Calculated properties

formula; space group; functional; hole mass (in the ab plane) [m_e]
Na5HF4; R-3m, rhombohedral; r2SCAN meta-GGA; 1.3